Simulation summary

| Compound | Space group | Functional | Remark | Result |
|---|---|---|---|---|
| MoW2Fe3Ge2 | No. 47 | PBEsol | another spin order may be lower | magnetic moment 6.70 μB/formula unit |
| WBeB | No. 194 | PBE | - | magnetic moment 0.00 μB/formula unit |
| Cu2Pd4ThO8 | No. 139 | r2SCAN | the magnetic order is undecided | net moment per formula unit 2.00 μB |
| Cd4BeTe5 | I-4 | r2SCAN | - | total spin moment per formula unit 0.00 μB |
| Ca3BiI3 | No. 221 | r2SCAN+rVV10 | - | net moment m per formula unit 0.00 μ_B |
| Ti2VFe3C | I41/amd | r2SCAN | - | total magnetic moment 4.7 μB/formula unit |
| LiLuTeSe | No. 164 | r2SCAN+rVV10 | - | magnetic moment 0.00 μB per formula unit |
| MoSbF6 | No. 143 | r2SCAN | not the ground state | net moment per formula unit 3.00 μB |
| Ag7Au2 | P-31m | r2SCAN | - | magnetic moment 0.00 μB/formula unit |
| Cr2OSeCl2 | Pmm2 | rev-vdW-DF2 | another spin order may be lower | total magnetic moment 6.0 μB/formula unit |
| TiFeZn | No. 156 | r2SCAN | - | total magnetic moment 1.13 μB/formula unit |
| CrIn12 | No. 204 | LDA | not the ground state | total magnetic moment per formula unit 3.48 μB |